HSE06 gives alpha-TiNBr in Pmmn, orthorhombic a theoretical band gap of 1.60 eV.
PBEsol gives tetragonal Ru2NbTa in P4/mmm, tetragonal a bulk modulus of 255 GPa.
r²SCAN gives β-UO2(SO4) in P21/c a formation energy of -2.37 eV per atom. As measured, UO2(SO4) (P21/c) has a formation enthalpy of -1845.1 kJ/mol, or -2.3904 eV/atom (β, 298.15 K, solution calorimetry).
PBEsol+DMFT at 600 K, paramagnetic predicts that trigonal RuMnLiBr6 in P312, trigonal (double counting: following, kelvin: 600) has a gap of the paramagnet by DMFT of 0.4 eV and a paramagnet's largest lasting local moment along one axis by DMFT of 4.8 μB.